First-principles data

SiO2 (I4/mcm) by rev-vdW-DF2 -> cell volume (12 atoms) 152.9 Å³
Rb2TlAuH6 (Fm-3m) by r²SCAN -> volume of the unit cell 617.0 Å³, number of formula units Z 4
BaAc6Sb4Te2Se (I4/mmm) by GGA-PBEsol -> volume of the unit cell 1028 Å³, number of formula units Z 2
ScAlN2 (R-3m) by GGA-PBEsol -> unit cell volume (hexagonal axes) 117.1 Å³, number of formula units Z 3
Mn2AlAs3 (P-6m2) by PET-OMat-S (machine-learned potential) -> unit cell volume 102.1 Å³, number of atoms in the cell 6
LiTl2AlCl6 (Fm-3m) by SevenNet-0 (machine-learned potential) -> cell volume V 982.0 Å³, number of formula units Z 4, volume per atom 24.55 Å³
Pd3Ge (Fm-3m) by LDA -> volume of the conventional unit cell 226.9 Å³, number of formula units Z 4
Nb3C2 (C2/m) by PET-OMAD-S (machine-learned potential) -> conventional cell volume (10 atoms) 127.3 Å³
In3AlN2As2 (Pmm2) by GGA-PBEsol -> cell volume (8 atoms) 156.4 Å³, volume per atom 19.55 Å³
Sr3NiPtO6 (R-3c) by GGA-PBEsol -> unit cell volume (hexagonal axes) 872.4 Å³, number of formula units Z 6
SrCuPu2N4 (Cmcm) by r²SCAN -> cell volume V (Z = 4) 465.6 Å³
Sn3Ge2As2Te5 (P3m1) by rev-vdW-DF2 -> volume of the unit cell 345.0 Å³, number of formula units Z 1, volume per atom 28.75 Å³